Computed values

Li2AgO2 (space group Immm) (double counting: following, bands: r2scan, kelvin: 600) was studied in r²SCAN+DMFT at 600 K, paramagnetic, where its largest screened local moment along one axis from paramagnetic DMFT equals 0.57 μ_B and its largest unscreened (instantaneous) local moment along one axis within DMFT equals 0.78 μ_B.